| Crystal | Space group | System | Method | Remark | Result |
|---|---|---|---|---|---|
| Bi₂ZnZrO₆ | R3, rhombohedral | hydrogen interstitial defect | r2SCAN with HSE06 band edges | - | charge-state transition level (-1/+1) referenced to the VBM 3.03 eV; charge-state transition level (-1/+1) under the CBM 1.23 eV |
| La4Al2O9 | P21/c | O vacancy, site 4e at 0.43 0 0.11 | DD-RSH-CAM | further charges may be stable | charge-state transition level (+1/+2) referenced to the VBM 4.61 eV; charge-state transition level (+1/+2) under the CBM 2.60 eV; charge-state transition level (0/+1) referenced to the VBM 5.84 eV; charge-state transition level (0/+1) under the CBM 1.36 eV |
| SrGa₂Ge₂O₈ | P2₁/c, monoclinic | strontium-site lithium | DD-RSH-CAM | - | charge-state transition level (-1/0) referenced to the VBM 2.80 eV; charge-state transition level (-1/0) under the CBM 4.81 eV |
| Sr₂ZnPdO₅ | Cmc2₁, orthorhombic | palladium-on-zinc antisite defect | DFT-HSE06 | further charges may be stable | charge-state transition level (+1/+2) referenced to the VBM 0.25 eV; charge-state transition level (+1/+2) under the CBM 1.67 eV |
| Ca₃Cu₂Zn₂As₄ | P-3m1, trigonal | zinc-site aluminum | DFT-HSE06 | - | charge-state transition level (0/+1) referenced to the VBM 0.67 eV; charge-state transition level (0/+1) under the CBM 0.00 eV |
| β-CdP₂ | - | phosphorus-site oxygen, crystallographic site 8b, atomic coordinates (0.02, 0.02, 0.63) | DFT-HSE06 | - | charge-state transition level (-1/+1) referenced to the VBM 1.12 eV; charge-state transition level (-1/+1) under the CBM 1.02 eV |
| MgGeN₂ | Cm, monoclinic | vacancy on the germanium sublattice, at (0.75, 0, 0.27), Wyckoff 2a | DFT-HSE06 | further charges may be stable | charge-state transition level (-3/-1) referenced to the VBM 2.39 eV; charge-state transition level (-3/-1) under the CBM 0.37 eV |
| AgCuS | Pnma, orthorhombic | copper-site magnesium | r2SCAN with HSE06 band edges | further charges may be stable | charge-state transition level (-1/+1) referenced to the VBM 1.07 eV; charge-state transition level (-1/+1) under the CBM 0.15 eV |
| LiCuCO₃ | P2₁/c, monoclinic | oxygen-site nitrogen, 4e (0.14, -0.0, 0.32) | r2SCAN with HSE06 band edges | further charges may be stable | charge-state transition level (-1/0) referenced to the VBM 1.45 eV; charge-state transition level (-1/0) under the CBM 2.11 eV |
| ordered InAs₀.₂₅P₀.₇₅ | P-43m, cubic | phosphorus-site carbon | DFT-HSE06 | - | charge-state transition level (-1/0) referenced to the VBM 0.04 eV; charge-state transition level (-1/0) under the CBM 1.10 eV |
| Ba₂MgC₆O₆N₆ | R-3, rhombohedral | magnesium-site cobalt | DD-RSH-CAM | - | charge-state transition level (0/+1) referenced to the VBM 1.45 eV; charge-state transition level (0/+1) under the CBM 5.90 eV; charge-state transition level (-1/0) referenced to the VBM 7.21 eV; charge-state transition level (-1/0) under the CBM 0.15 eV |
| wurtzite CdTe | P6₃mc, hexagonal | cadmium-site lithium | DD-RSH-CAM | further charges may be stable | charge-state transition level (-1/+1) referenced to the VBM 0.12 eV; charge-state transition level (-1/+1) under the CBM 1.90 eV |
| ordered Hg₀.₅Zn₀.₅Te | P-4m2, tetragonal | tellurium-site fluorine | DFT-HSE06 | - | charge-state transition level (-1/+1) referenced to the VBM 0.74 eV; charge-state transition level (-1/+1) under the CBM 0.23 eV |
| 27R-SiC | - | vacancy on the silicon sublattice, at (0, 0, 0.44), Wyckoff 3a | DFT-HSE06 | - | charge-state transition level (+1/+2) referenced to the VBM 1.30 eV; charge-state transition level (+1/+2) under the CBM 1.62 eV; charge-state transition level (-2/-1) referenced to the VBM 2.43 eV; charge-state transition level (-2/-1) under the CBM 0.49 eV |
| KSc2F7 | Cmmm | K vacancy | DFT-HSE06 | further charges may be stable | charge-state transition level (-1/0) referenced to the VBM 1.16 eV; charge-state transition level (-1/0) under the CBM 7.19 eV |
| m-ZrO₂ | - | zirconium-site titanium next to zirconium-site hafnium | PBE0 | - | charge-state transition level (0/+1) referenced to the VBM 0.68 eV; charge-state transition level (-1/0) referenced to the VBM 4.08 eV; charge-state transition level (-2/-1) referenced to the VBM 5.50 eV |